First-principles data

According to revTPSS, LaRu2SiP (I4mm) has a unit cell volume of 169.5 Å³ and a number of formula units Z of 2.

At the PET-OMAD-S (machine-learned potential) level, ordered Ti5Ge2.5Si0.5 (Amm2) shows a unit cell volume (32 atoms) of 497.8 Å³ and a volume per atom of 15.56 Å³.

According to r²SCAN, ScIO5 (P-1) has a unit cell volume (14 atoms) of 166.9 Å³ and a volume per atom of 11.92 Å³.

At the HSE level, HfIrIn5 (P4/mmm) shows a unit cell volume (7 atoms) of 151.7 Å³.

At the GGA-PBEsol level, CdZn5O6 (Pmm2) shows a unit cell volume of 148.5 Å³ and a number of formula units Z of 1.

At the optB88-vdW level, Sr2OS (R-3m) shows a unit cell volume (hexagonal axes) of 264.0 Å³ and a number of formula units Z of 3.

According to GGA-PBEsol, Nb3CrN4 (C2/m) (remark: not the ground state) has a unit cell volume of 160.6 Å³ and a number of formula units Z of 2.

According to r²SCAN, BaScON (P4/nmm) has a unit cell volume of 134.0 Å³ and a number of formula units Z of 2.